r2SCAN+rVV10 run on montroydite (mercuric oxide) (HgO) (Pnma) finished: vibrational entropy (50 K) = 14.6 J/(mol K), vibrational entropy (100 K) = 31.0 J/(mol K), vibrational entropy (200 K) = 53.8 J/(mol K), vibrational entropy (298 K) = 69.8 J/(mol K), vibrational entropy (600 K) = 101.8 J/(mol K), vibrational entropy (1000 K) = 126.6 J/(mol K) [measured: standard entropy = 72 J/(mol K) (red, orthorhombic, 298.15 K)]
PBEsol+DMFT run on zirconium titanium vanadium sulfide ZrTiVS₆ (Cm), fixed ZrTiSnS₆ cell finished: electronic heat capacity coefficient γ = 54.216 mJ/(mol K²)
PBEsol+DMFT run on Co₃Al intermetallic (Fm3̄m) finished: electronic heat capacity coefficient γ = 101.88 mJ/(mol K²)
PBEsol+DMFT run on BaRh₃Pb₂ intermetallic (P6/mmm) finished: electronic heat capacity coefficient γ = 7.362 mJ/(mol K²)
r2SCAN run on Au6Ga2Al (C2/m) finished: energy above hull = 63 meV/atom, cohesive energy = 3.47 eV/atom, states at Fermi level = 0.31 per eV per atom, unenhanced Sommerfeld coefficient = 6.57 mJ/(mol K²), density = 13.95 g/cm³, formation energy with spin-orbit coupling = -0.159 eV/atom
r2SCAN, quasi-harmonic to first order, at constant pressure, with the electrons' part, if any run on MnGe (P213) finished: heat capacity at constant pressure at 300 K by r2SCAN = 50.2 J/(mol K)
r2SCAN run on barium yttrium iridium oxide Ba₃YIrO₆ (R3̄c) finished: vibrational entropy (50 K) = 25 J/(mol K), vibrational entropy (100 K) = 85 J/(mol K), vibrational entropy (200 K) = 196 J/(mol K), vibrational entropy (298 K) = 282 J/(mol K), vibrational entropy (600 K) = 456 J/(mol K), vibrational entropy (1000 K) = 593 J/(mol K)
r2SCAN run on bismuth iron selenide BiFeSe (Pbca) finished: isochoric heat capacity (50 K) = 33.0 J/(mol K), isochoric heat capacity (100 K) = 57.0 J/(mol K), isochoric heat capacity (200 K) = 69.3 J/(mol K), isochoric heat capacity (298 K) = 72.3 J/(mol K), isochoric heat capacity (600 K) = 74.1 J/(mol K), isochoric heat capacity (1000 K) = 74.7 J/(mol K)
r2SCAN run on calcium silver arsenide CaAgAs (P2₁/m) finished: energy above hull = 8 meV/atom, cohesive energy = 3.50 eV/atom, states at Fermi level = 0.001 per eV per atom, unenhanced Sommerfeld coefficient = 0.009 mJ/(mol K²), density = 5.76 g/cm³
r2SCAN+U run on barium nickel ruthenium oxide Ba₂NiRuO₆ (P6₃/mmc) finished: energy above hull = 55 meV/atom, states at Fermi level = 0.30 per eV per atom, unenhanced Sommerfeld coefficient = 7.0 mJ/(mol K²), density = 6.62 g/cm³
r2SCAN+rVV10 run on gold fluoride Au₃F₈ (P2₁/c) finished: vibrational entropy (50 K) = 48 J/(mol K), vibrational entropy (100 K) = 117 J/(mol K), vibrational entropy (200 K) = 230 J/(mol K), vibrational entropy (298 K) = 317 J/(mol K), vibrational entropy (600 K) = 491 J/(mol K), vibrational entropy (1000 K) = 626 J/(mol K)
PBEsol+DMFT run on calcium rhodium nitride CaRhN (P4/mmm) finished: electronic heat capacity coefficient γ = 4.443 mJ/(mol K²)
PBEsol+DMFT run on C₂PV₄Zn (P6̄m2) finished: electronic heat capacity coefficient γ = 9.416 mJ/(mol K²)
r2SCAN, harmonic run on wurtzite MgSe (P63mc) finished: vibrational entropy at 298 K by r2SCAN = 64.6 J/(mol K), highest phonon at Γ without the LO shift by r2SCAN = 295 cm⁻¹, most imaginary phonon (negative, or 0 if there is none) by r2SCAN = 0 cm⁻¹, lowest optical phonon at Γ (negative if imaginary) by r2SCAN = 60 cm⁻¹, mean phonon frequency by r2SCAN = 191 cm⁻¹, zero-point energy by r2SCAN = 35.4 meV per atom [measured: MgSe (rock salt, Fm-3m): standard entropy = 62.76 J/(mol K) (298 K)]
r2SCAN run on TaAu4Zn5 (P4/mmm) finished: energy above hull = 46 meV/atom, cohesive energy = 3.07 eV/atom, states at Fermi level = 0.28 per eV per atom, unenhanced Sommerfeld coefficient = 6.6 mJ/(mol K²), density = 13.75 g/cm³, formation energy with spin-orbit coupling = -0.176 eV/atom
a learned potential, harmonic, at constant volume, on a structure that the potential relaxed and DFT didn't run on KSbSeTe (P2₁/m) finished: harmonic heat capacity at 298 K by a learned potential = 96.8 J/(mol K)